Computed values

formula & space group & functional & result \\
\hline
LaB3O6 & No. 15 & r²SCAN & average second-order on-site IFC of La atoms 201 N/m; average second-order on-site IFC of B atoms 580 N/m; average second-order on-site IFC of O atoms 381 N/m \\
InLiSiO4 & No. 62 & r²SCAN & average second-order on-site IFC of Li atoms 45 N/m; average second-order on-site IFC of In atoms 282 N/m; average second-order on-site IFC of Si atoms 727 N/m; average second-order on-site IFC of O atoms 287 N/m \\
CaCs6S4 & No. 186 & r²SCAN+rVV10 & average second-order on-site IFC of Cs atoms 29 N/m; average second-order on-site IFC of Ca atoms 104 N/m; average second-order on-site IFC of S atoms 53 N/m \\
Sr2LaMoO6 & P21/c & r²SCAN+U & average second-order on-site IFC of Sr atoms 105 N/m; average second-order on-site IFC of La atoms 210 N/m; average second-order on-site IFC of Mo atoms 440 N/m; average second-order on-site IFC of O atoms 148 N/m \\
Ag5YSr2S6 & No. 12 & r²SCAN & average second-order on-site IFC of Ag atoms 56 N/m; average second-order on-site IFC of Sr atoms 65 N/m; average second-order on-site IFC of Y atoms 112 N/m; average second-order on-site IFC of S atoms 95 N/m \\
tetragonal double perovskite GaSr2SbO6 & - & r²SCAN & average second-order on-site IFC of Sr atoms 115 N/m; average second-order on-site IFC of Ga atoms 243 N/m; average second-order on-site IFC of Sb atoms 617 N/m; average second-order on-site IFC of O atoms 192 N/m \\
MgTiNi2Sb2 & I-42d & r²SCAN & average second-order on-site IFC of Mg atoms 92 N/m; average second-order on-site IFC of Ti atoms 154 N/m; average second-order on-site IFC of Ni atoms 147 N/m; average second-order on-site IFC of Sb atoms 178 N/m \\
InSb & - & r²SCAN+rVV10 & average second-order on-site IFC of In atoms 111 N/m; average second-order on-site IFC of Sb atoms 130 N/m \\